Computed values

Formula	Space group	Case	Method	Remark	E_surf [J m-2]
monoclinic Hf3Zr3O10Se2	Pc	(100) surface plane	r2SCAN+rVV10	-	0.3
Pd5Ni	R32	(10-10) surface, 4.0 Å film	r²SCAN	-	1.7
orthorhombic Ca2ScO3	Immm	(001) surface plane, 14.8 Å slab	MS0	doubtful: it includes the strain energy of another functional's geometry	0.6
Sr2Au5Zn5	Cmmm	(201) surface	r²SCAN	-	0.9